Calculated properties

formula & space group & functional & result \\
\hline
Ta3Pt4 & I4/mmm & r2SCAN & avg. Bader vol. (Ta) 13.6 Å3; avg. Bader vol. (Pt) 18.6 Å3 \\
C₃HI₂NS & #14 & r²SCAN+rVV10 & avg. Bader vol. (C) 10.5 Å3; avg. Bader vol. (H) 6.8 Å3; avg. Bader vol. (N) 15.2 Å3; avg. Bader vol. (S) 26.0 Å3; avg. Bader vol. (I) 44.2 Å3 \\
SrYSe₂F & #129 & r2SCAN & avg. Bader vol. (Sr) 17.7 Å3; avg. Bader vol. (Y) 15.8 Å3; avg. Bader vol. (Se) 37.0 Å3; avg. Bader vol. (F) 14.0 Å3 \\
C₁₂H₁₂Br₂CdN₂ & #15 & r²SCAN+rVV10 & avg. Bader vol. (N) 13.9 Å3; avg. Bader vol. (H) 6.8 Å3; avg. Bader vol. (Cd) 16.6 Å3; avg. Bader vol. (C) 9.8 Å3; avg. Bader vol. (Br) 38.9 Å3 \\
C₇H₇ClO₂S & #14 & r²SCAN+rVV10 & avg. Bader vol. (C) 8.9 Å3; avg. Bader vol. (H) 5.9 Å3; avg. Bader vol. (O) 13.3 Å3; avg. Bader vol. (S) 27.8 Å3; avg. Bader vol. (Cl) 30.2 Å3 \\
Sc5Re8Si12 & Amm2 & r2SCAN & avg. Bader vol. (Sc) 10.2 Å3; avg. Bader vol. (Re) 19.1 Å3; avg. Bader vol. (Si) 14.0 Å3 \\
ScCoGe & #62 & r2SCAN & avg. Bader vol. (Sc) 10.9 Å3; avg. Bader vol. (Co) 15.3 Å3; avg. Bader vol. (Ge) 20.0 Å3 \\
BaSi₆N₈ & #44 & r2SCAN & avg. Bader vol. (Ba) 24.1 Å3; avg. Bader vol. (Si) 4.5 Å3; avg. Bader vol. (N) 16.1 Å3 \\
Mn₃AsO₈ & #186 & r²SCAN+U & avg. Bader vol. (Mn) 7.1 Å3; avg. Bader vol. (As) 6.1 Å3; avg. Bader vol. (O) 12.1 Å3 \\
LiPaSnS₄ & #74 & r²SCAN+rVV10 & avg. Bader vol. (Li) 4.4 Å3; avg. Bader vol. (Pa) 19.0 Å3; avg. Bader vol. (Sn) 21.4 Å3; avg. Bader vol. (S) 33.7 Å3 \\
Hf₆PtAl₂ & #189 & r2SCAN & avg. Bader vol. (Hf) 18.2 Å3; avg. Bader vol. (Pt) 26.4 Å3; avg. Bader vol. (Al) 22.8 Å3 \\
NaPu₂F₈ & #2 & r²SCAN+U & avg. Bader vol. (Na) 9.0 Å3; avg. Bader vol. (Pu) 15.9 Å3; avg. Bader vol. (F) 13.8 Å3 \\
Tl2Lu3Cu5S8 & Cm & r2SCAN & avg. Bader vol. (Tl) 26.9 Å3; avg. Bader vol. (Lu) 13.4 Å3; avg. Bader vol. (Cu) 13.4 Å3; avg. Bader vol. (S) 24.0 Å3 \\
AuGeP & R3m & r2SCAN & avg. Bader vol. (Au) 28.1 Å3; avg. Bader vol. (Ge) 16.6 Å3; avg. Bader vol. (P) 20.6 Å3 \\
Mg₃Pd₂Zn₂Ga₄ & #164 & r2SCAN & avg. Bader vol. (Mg) 6.1 Å3; avg. Bader vol. (Pd) 24.6 Å3; avg. Bader vol. (Zn) 19.6 Å3; avg. Bader vol. (Ga) 21.0 Å3 \\
BaB₂S₃O₁₃ & #62 & r2SCAN & avg. Bader vol. (Ba) 23.2 Å3; avg. Bader vol. (B) 1.2 Å3; avg. Bader vol. (S) 3.5 Å3; avg. Bader vol. (O) 15.4 Å3 \\
SrBi₄Fe₄TiO₁₅ & #8 & r²SCAN+U & avg. Bader vol. (Sr) 16.7 Å3; avg. Bader vol. (Bi) 19.3 Å3; avg. Bader vol. (Fe) 8.4 Å3; avg. Bader vol. (Ti) 7.4 Å3; avg. Bader vol. (O) 13.6 Å3 \\
NaPb₂OsO₆ & #14 & r2SCAN & avg. Bader vol. (Na) 7.7 Å3; avg. Bader vol. (Pb) 19.8 Å3; avg. Bader vol. (Os) 9.4 Å3; avg. Bader vol. (O) 13.3 Å3 \\
ordered Ta₀.₇₅Nb₀.₂₅Zn₂ & #156 & r2SCAN & avg. Bader vol. (Ta) 17.2 Å3; avg. Bader vol. (Nb) 16.3 Å3; avg. Bader vol. (Zn) 13.4 Å3 \\
Zn₈GaAl₂ & #12 & r2SCAN & avg. Bader vol. (Zn) 15.2 Å3; avg. Bader vol. (Ga) 16.7 Å3; avg. Bader vol. (Al) 13.3 Å3 \\
NaAgZrSe₃ & #11 & r2SCAN & avg. Bader vol. (Na) 10.4 Å3; avg. Bader vol. (Ag) 19.4 Å3; avg. Bader vol. (Zr) 13.6 Å3; avg. Bader vol. (Se) 33.1 Å3 \\
Bi₄HgS₇ & #8 & r²SCAN+rVV10 & avg. Bader vol. (Bi) 22.7 Å3; avg. Bader vol. (Hg) 21.7 Å3; avg. Bader vol. (S) 27.3 Å3 \\
Ba₂CuRhO₆ & #12 & r2SCAN & avg. Bader vol. (Ba) 21.6 Å3; avg. Bader vol. (Cu) 7.9 Å3; avg. Bader vol. (Rh) 9.8 Å3; avg. Bader vol. (O) 12.2 Å3 \\
Sr₄ZnGa₃ & #44 & r2SCAN & avg. Bader vol. (Sr) 23.7 Å3; avg. Bader vol. (Zn) 36.8 Å3; avg. Bader vol. (Ga) 39.1 Å3 \\